Simulation summary

Tl2UBr4F2 in C2/m by r2SCAN+U -> magnitude of the U spin magnetic moment with spin-orbit coupling 1.49 μB, spin contribution to the total magnetic moment with SOC 1.90 μB per formula unit
Cm2(C2O4)3·6H2O in P-1 by r2SCAN+rVV10 -> Cm spin moment magnitude (with SOC) 6.34 μB
CeCu6O8I in Fm-3m by r2SCAN -> magnitude of the Cu spin magnetic moment with spin-orbit coupling 0.48 μB, spin contribution to the total magnetic moment with SOC 1.00 μB per formula unit
Na2CaNpCl8 in P2/m by r2SCAN+U -> magnitude of the Np spin magnetic moment with spin-orbit coupling 2.73 μB, spin contribution to the total magnetic moment with SOC 2.87 μB per formula unit
NaUIBr4 in C2/m by r2SCAN+U -> magnitude of the U spin magnetic moment with spin-orbit coupling 1.84 μB
BaNpTiO6 in P-31c by r2SCAN+U -> magnitude of the Np spin magnetic moment with spin-orbit coupling 0.96 μB, spin contribution to the total magnetic moment with SOC 0.94 μB per formula unit
Li2SbBr6 in Pnnm by r2SCAN+rVV10 -> magnitude of the Sb spin magnetic moment with spin-orbit coupling 0.15 μB
fluorite-type plutonium dihydride by r2SCAN -> magnitude of the Pu spin magnetic moment with spin-orbit coupling 4.22 μB